* Zr6In3N4(0001) surface [P-6m2]: DFT-r2SCAN (remark: on (0001), next to In) r²SCAN barrier height Eb for dissociative chemisorption of gaseous H2O 0.75 eV, Ea(H2O* dissociation, r2SCAN) 1.04 eV, ETS for H2O dissociation in r2SCAN 0.75 eV, DFT-r2SCAN energy of side-by-side H2O dissociation products -0.14 eV